DFT (r2SCAN) run on YScAgGa [F4̄3m] finished: ε_2^inter(3 eV) = 11, ε_2^inter(5 eV) = 8.0
DFT (r2SCAN) run on ZnPd2PtO6 [Cmmm] finished: ε_2^inter(0.5 eV) = 6.4, ε_2^inter(0.75 eV) = 11, ε_2^inter(1 eV) = 3.8, ε_2^inter(1.25 eV) = 12, ε_2^inter(1.5 eV) = 15, ε_2^inter(2 eV) = 17
DFT (r2SCAN) run on Ru₂TaSi [I4/mmm] finished: ε_2^inter(0.5 eV) = 3.6, ε_2^inter(0.75 eV) = 3.7, ε_2^inter(1 eV) = 3.3, ε_2^inter(1.25 eV) = 4.9, ε_2^inter(1.5 eV) = 8.4, ε_2^inter(2 eV) = 17
DFT (r2SCAN) run on AgZn₈Ga₂ [C2/m] finished: ε_2^inter(3 eV) = 14, ε_2^inter(5 eV) = 2.1
DFT (r2SCAN) run on Nb₂MoIr [P4/mmm] finished: ε_2^inter(0.5 eV) = 52, ε_2^inter(0.75 eV) = 46, ε_2^inter(1 eV) = 36, ε_2^inter(1.25 eV) = 32, ε_2^inter(1.5 eV) = 51, ε_2^inter(2 eV) = 36
DFT (r2SCAN) run on Heusler Ni₂VGa finished: ε_2^inter(0.5 eV) = 49, ε_2^inter(0.75 eV) = 42, ε_2^inter(1 eV) = 21, ε_2^inter(1.25 eV) = 22, ε_2^inter(1.5 eV) = 17, ε_2^inter(2 eV) = 23
DFT (r2SCAN) run on Sr₂Au₃Al₄Sb [P4̄m2] finished: ε_2^inter(3 eV) = 14, ε_2^inter(5 eV) = 4.6
DFT (r2SCAN) run on rock-salt americium(III) nitride finished: ε_2^inter(3 eV) = 6.1, ε_2^inter(5 eV) = 3.3
r2SCAN+rVV10 run on NiPd₃Se₈ [C2/m] finished: ε_2^inter(3 eV) = 9.0, ε_2^inter(5 eV) = 2.8
DFT (r2SCAN) run on Sc₂MgIr₄In [P4/mmm] finished: ε_2^inter(3 eV) = 10, ε_2^inter(5 eV) = 13
DFT (r2SCAN) run on TaNiPdPt [I-4m2] finished: ε_2^inter(3 eV) = 26, ε_2^inter(5 eV) = 9.9
DFT (r2SCAN) run on Cu₅Al₃ [Cmmm] finished: ε_2^inter(0.5 eV) = 56, ε_2^inter(0.75 eV) = 27, ε_2^inter(1 eV) = 8.0, ε_2^inter(1.25 eV) = 4.2, ε_2^inter(1.5 eV) = 6.0, ε_2^inter(2 eV) = 25